First-principles data

- GeHf (Fm-3m, no. 225), (110) surface plane, top layer GeHf, then GeHf: r²SCAN mean in-plane tensile surface stress 1.8 N/m
- Ge2Sb2Y5 (Cmce, no. 64): r2SCAN+rVV10 average volume per atom 26.2 Å³ per atom
- Ge2Te3 (P-31m, no. 162): MS0 (remark: doubtful: it includes the strain energy of another functional's geometry) E_form -0.01 eV atom⁻¹
- Fe2Ga9La3 (Immm, no. 71): r²SCAN magnetic moment 0.00 μB per atom
- monoclinic Ge2LaPt2 (P21/c, no. 14), (10-1) surface plane, top layer Ge (out of LaGe), then 2 Pt, Pt, LaGe, Ge, Ge, LaGe, Pt, 2 Pt, Pt, LaGe and Ge: r²SCAN workfunction 4.38 eV
- Ni2In/InAlAs2(001) contact: r2SCAN with HSE06 band edges (remark: this method failed its lab check) Schottky barrier to the conduction band 0.74 eV, Schottky barrier to the valence band 0.62 eV
- MgPt4Zn2Ge (P4/mmm): r²SCAN principal EFG component Vzz at the Mg site -0.88 ×10²¹ V/m², η of the EFG at Mg 0.00, Mg NQCC (absolute value) 4.23 MHz, maximum magnesium nuclear quadrupole resonance (NQR) frequency 1.27 MHz, principal EFG component Vzz at the Ge site -1.84 ×10²¹ V/m², η of the EFG at Ge 0.00
- Bi2Li3Sm (P-3m1, no. 164): r2SCAN + spin-orbit coupling (remark: The undoped crystal's own electrons and holes change the coefficient by 10 μV/K or more up to 10²⁰ per cm³ at 300 K, up to 10²⁰ at 600 K and up to 10²⁰ at 900 K, and the second set's often at heavier doping and lower temperature too. Those values, of which some even have their sign reversed, hang on the overlap, and on giving electrons and holes the same relaxation time. r2SCAN can close a real gap. In the DFT code and without spin-orbit coupling, HSE06 gives these bands no gap) conductivity-to-relaxation-time ratio (undoped, a direction, 300 K) 37 ×10¹⁸ per Ω m s, conductivity-to-relaxation-time ratio (undoped, a direction, 600 K) 40 ×10¹⁸ per Ω m s, conductivity-to-relaxation-time ratio (undoped, a direction, 900 K) 46 ×10¹⁸ per Ω m s, undoped electrical conductivity over relaxation time along the c axis at 300 K 36 ×10¹⁸ per Ω m s, undoped electrical conductivity over relaxation time along the c axis at 600 K 37 ×10¹⁸ per Ω m s, undoped electrical conductivity over relaxation time along the c axis at 900 K 38 ×10¹⁸ per Ω m s
- CdHgZn5S7 (R3m): HSEsol calculated Eg (direct) 1.843 eV
- O20Sn7Ti3 (Cmmm, no. 65), O-site vacancy (V_O), Wyckoff 8o, x = 0.2, y = 0, z = 0.3, most favourable growth conditions for forming this defect: r2SCAN with HSE06 band edges (remark: further charges may be stable) defect formation energy at the valence band maximum (q = +2) -3.17 eV, defect formation energy at the valence band maximum (q = +1) -0.75 eV, defect formation energy at the valence band maximum (q = 0) 1.51 eV
- Mg2OS (Pmmn, no. 59): Boltzmann equation in the hybrid HSE06 off-diagonal fraction κOD/κL at 300 K from phonon Boltzmann transport at the HSE06 level 5.07 %, lattice thermal conductivity anisotropy ratio κ_max/κ_min at 300 K (BTE, HSE06) 1.89, lowest principal lattice thermal conductivity (LTC) at 300 K from an HSE06 phonon BTE calculation 5.87 W m-1 K-1, mean ratio of phonon linewidth to phonon frequency at 300 K from the Boltzmann equation with HSE06 force constants 1.86 %, κl,avg (HSE06, T = 300 K) 8.2 W m-1 K-1
- PSTb (Pnma, no. 62), T/K = 300: r²SCAN κL 6.3 W m-1 K-1, isotopically pure lattice thermal conductivity 6.4 W m-1 K-1, lattice thermal conductivity including grain-boundary scattering (100 nm grains) 4.4 W m-1 K-1, lattice thermal diffusivity 3.4 mm²/s, CV/V 1.86 MJ/(m³ K), heat-capacity-weighted anharmonic phonon linewidth as a percentage of frequency 0.90
- C2Mo3N3Ta2 (P-6m2, no. 187): vdW-DF-cx E_form -0.65 eV atom⁻¹
- YHfInGa (F-43m): SOGGA E_form -0.32 eV atom⁻¹
- C8H11BF4N6O2 (P-1): r2SCAN+rVV10 average Bader volume per C atom 7.5 Å³, average Bader volume per H atom 3.5 Å³, average Bader volume per B atom 1.0 Å³, average Bader volume per O atom 17.0 Å³, average Bader volume per N atom 14.4 Å³, average Bader volume per F atom 15.4 Å³
- CuCo2O4 (I41/amd): r2SCAN+U crystal density 6.31 g/cc, E_hull (compound itself excluded from the hull) 2 meV atom⁻¹
- AsIrKO6 (P312, no. 149): HSE06 calculated lowest direct bandgap 1.60 eV
- SrAg2Te2 (Pnma): r2SCAN+rVV10 effective mass of holes in the b direction 0.21 m0, hole effective mass along the a axis 2.3 m0, effective mass of holes in the c direction 4.7 m0
- O5PSb (Fddd, no. 70): r²SCAN per-atom electron population of the occupied Sb(5s) states 0.7, centroid of the occupied Sb 5s PDOS (E_VBM = 0) -8.91 eV, per-atom electron population of the occupied Sb(5p) states 1.1, centroid of the occupied Sb 5p PDOS (E_VBM = 0) -5.64 eV, per-atom electron population of the occupied P(3p) states 1.1, centroid of the occupied P 3p PDOS (E_VBM = 0) -5.10 eV
- F8SrY2 (C2/m, no. 12), n-type conduction: r2SCAN + spin-orbit coupling S (600 K, doping 1e+18 cm⁻³) -598 μV/K, S (600 K, doping 1e+19 cm⁻³) -401 μV/K, S (600 K, doping 1e+20 cm⁻³) -212 μV/K, S (600 K, doping 1e+21 cm⁻³) -75 μV/K
- cubic double perovskite CdO6Sr2W (Fm-3m, no. 225): r²SCAN maximum oxygen nuclear quadrupole resonance (NQR) frequency 0.277 MHz
- monoclinic Cu2SnS3(010) grown on orthorhombic CsS(101): r2SCAN+rVV10 work of separation 0.68 J/m2, shortest nearest-neighbor distance across the interface 2.49 Å, interface dipole barrier 3.50 eV
- N5Nb4V (P-6m2, no. 187): PBEsol frequency of the lowest Γ-point optical mode (negative values denote imaginary frequencies) 116.2 cm-1
- BaBr2F8 (I-4, no. 82): r²SCAN C16 -6.6 GPa
- CsHgNaS2 (Cmme, no. 67): r2SCAN+rVV10 E_form -1.01 eV atom⁻¹
- Hf3N8Sc5 (R-3m, no. 166), Hf_Sc + Sc_Hf antisite pair, charge: 0: r²SCAN energy cost of swapping two nearby atoms 0.06 eV
- GaO4Pd2V (R-3m, no. 166): r²SCAN K0 185 GPa
- Ge2NbSi4W2 (I4mm, no. 107): HSE06 (remark: doubtful: it includes the strain energy of another functional's geometry) E_form -0.30 eV atom⁻¹
- CHfNZr (I-4m2, no. 119), neutral Hf-on-Zr antisite (Hf_Zr) (next to 4 C and 2 N), supercell size: 32 atoms: r²SCAN mean radial shift ⟨Δr⟩ of the defect's first neighbours (negative if inward) -0.018 Å, greatest distance moved by any host atom 0.024 Å
- CsRbSnTe3 (P-1, no. 2): r2SCAN+rVV10 energy separation between the two highest valence bands 0.03 eV
- 1T-S2Zr, Zr-site vacancy (V_Zr): r2SCAN+rVV10 with HSE06 band edges (remark: further charges may be stable) (2+/0) defect level above the top of the valence band 0.13 eV, (2+/0) defect level below the bottom of the conduction band 1.55 eV, (0/2-) defect level above the top of the valence band 1.12 eV, (0/2-) defect level below the bottom of the conduction band 0.56 eV, (2-/4-) defect level above the top of the valence band 1.49 eV, (2-/4-) defect level below the bottom of the conduction band 0.19 eV
- BaCu2O4 (P4/mnc, no. 128), temperature: 300: r2SCAN+U κL along c at 300 K (r2SCAN+U, phonon BTE) 27.41 W m-1 K-1